First-principles data

hexagonal intermetallic IrZnIn2 (P6_3/mmc), 193Ir Mössbauer spectroscopy
functional: r2SCAN meta-GGA
Ir isomer shift relative to Ir metal: -0.61 mm/s

trigonal intermetallic Ti3Ni4Zn2 (P-3m1)
functional: r2SCAN meta-GGA
plasma frequency ω_p: 2.54 eV
root-mean-square Fermi velocity: 2.17 ×10⁵ m/s
ρ_0 × λ: 18.0 ×10⁻¹⁶ Ω m²
minimum unscreened plasma frequency: 2.35 eV
maximum plasma frequency: 2.89 eV
figure of merit ρλ along the optimal transport axis: 14.8 ×10⁻¹⁶ Ω m²

BaZrP2 (R-3m)
functional: r2SCAN+SOC
electronic density of states near the Fermi level (within about 0.2 eV): 0.135 states/eV per atom

Ca0.6Sr0.4Ni4O8 (R-3m), randomly substituted solid solution
functional: r2SCAN+U
avg. NN spacing (Ca–O): 2.39 Å
avg. NN spacing (Sr–O): 2.48 Å